Calculated properties

| formula | symmetry | functional | largest atomic moment [μB] | magnetisation [T] | size of the spin polarisation at Fermi level [%] | lead of parallel spins over the best other order [meV per magnetic atom] |
|---|---|---|---|---|---|---|
| Fe2WB2 | Pmc21, no. 26 | DFT-PBE | 1.75 | 0.00 | 0.0 | -22 |